Computed values

Compound; Symmetry; Theory; Result
ordered MgIn4.5Ga0.5; P4/mmm, no. 123; r²SCAN; "energy of cohesion 2.35 eV/atom; total density of states (TDOS) at EF 0.40 per eV per atom; γ_bare 5.64 mJ/(mol K²); calculated density 6.56 g/cc"
CsPdNpTe3; P21/m; r²SCAN+rVV10; "energy of cohesion 3.95 eV/atom; total density of states (TDOS) at EF 0.29 per eV per atom; γ_bare 4.08 mJ/(mol K²); calculated density 6.55 g/cc; formation enthalpy with spin-orbit coupling -0.992 eV/atom"